{"compound": "C2HfN2Ti3", "space_group": "Pmm2, No. 25", "system": "neutral Hf vacancy (V_Hf), 32-site supercell", "method": "PBEsol", "DOS within ~0.4 eV of EF [states/eV per atom]": 0.218}